* AlPAs (As content 50.8%) [F-43m], random solid solution: r2SCAN ΔE_mix 5.1 meV atom⁻¹, interaction parameter Ω 0.041 eV per shared site, density ρ 3.07 g cm⁻³, relative volume deviation from Vegard's law -0.1 %